Within r2SCAN+rVV10, K2MgPu2Se6 in C2/m is found to have a formation energy relative to the convex hull of 60 meV atom⁻¹, a cohesive energy Ec of 4.03 eV atom⁻¹, a density of 5.31 g/cm³ and an energy of formation including the spin-orbit interaction of -1.569 eV atom⁻¹.